First-principles data

We ran r2SCAN+rVV10 on DyNa3Cl6 (space group P2_1/c) and found that its mean electron effective mass is 6.90 m_e. When VFr2Cl5F (space group I4mm) is calculated with r2SCAN+U+rVV10, the mean electron effective mass is 20.00 m_e.